Computed values

According to r2SCAN, rhombohedral Ga$_4$Ni$_2$CoY (R-3m) has a distance to the convex hull of 59 meV per atom, a crystal binding energy relative to isolated atoms of 4.14 eV/atom, a total DOS at the Fermi energy of 0.42 per eV per atom, a γ$_{bare}$ of 8.00 mJ/(mol K²) and a crystallographic density D$_x$ of 7.51 g/cm^3. According to r2SCAN, tetragonal Ga$_2$Ti$_2$Hf (P4/mbm) has a distance to the convex hull of 63 meV per atom, a crystal binding energy relative to isolated atoms of 4.76 eV/atom, a total DOS at the Fermi energy of 0.75 per eV per atom, a γ$_{bare}$ of 8.80 mJ/(mol K²), a crystallographic density D$_x$ of 7.98 g/cm^3 and a formation energy with SOC of -0.482 eV/atom. According to r2SCAN, VRuAu (P4/nmm) has a distance to the convex hull of 76 meV per atom, a crystal binding energy relative to isolated atoms of 4.95 eV/atom, a total DOS at the Fermi energy of 0.49 per eV per atom, a γ$_{bare}$ of 3.45 mJ/(mol K²), a crystallographic density D$_x$ of 13.02 g/cm^3 and a formation energy with SOC of -0.153 eV/atom. According to r2SCAN, monoclinic Ir$_2$Ca$_2$Ge$_2$C (C2/m) has a distance to the convex hull of 13 meV per atom, a crystal binding energy relative to isolated atoms of 5.46 eV/atom, a total DOS at the Fermi energy of 0.42 per eV per atom, a γ$_{bare}$ of 7.00 mJ/(mol K²), a crystallographic density D$_x$ of 8.11 g/cm^3 and a formation energy with SOC of -0.627 eV/atom. According to r2SCAN, trigonal AgPd$_2$Ba$_6$ (P-31m) has a distance to the convex hull of 17 meV per atom, a crystal binding energy relative to isolated atoms of 2.94 eV/atom, a total DOS at the Fermi energy of 0.58 per eV per atom, a γ$_{bare}$ of 12.24 mJ/(mol K²) and a crystallographic density D$_x$ of 4.48 g/cm^3. At the r2SCAN level, tetragonal RhTiHf (P4/nmm) shows a distance to the convex hull of 22 meV per atom, a crystal binding energy relative to isolated atoms of 6.13 eV/atom, a total DOS at the Fermi energy of 0.54 per eV per atom, a γ$_{bare}$ of 3.81 mJ/(mol K²), a crystallographic density D$_x$ of 10.78 g/cm^3 and a formation energy with SOC of -0.634 eV/atom. At the r²SCAN+rVV10 level, monoclinic ZrP$_2$Se (Pm) shows a distance to the convex hull of 87 meV per atom, a crystal binding energy relative to isolated atoms of 4.86 eV/atom, a total DOS at the Fermi energy of 0.06 per eV per atom, a γ$_{bare}$ of 0.56 mJ/(mol K²) and a crystallographic density D$_x$ of 4.61 g/cm^3. According to r2SCAN, tetragonal RhNi$_3$Sr$_2$Ge$_4$ (P-4m2) has a distance to the convex hull of 51 meV per atom, a crystal binding energy relative to isolated atoms of 4.40 eV/atom, a total DOS at the Fermi energy of 0.49 per eV per atom, a γ$_{bare}$ of 11.4 mJ/(mol K²) and a crystallographic density D$_x$ of 7.05 g/cm^3.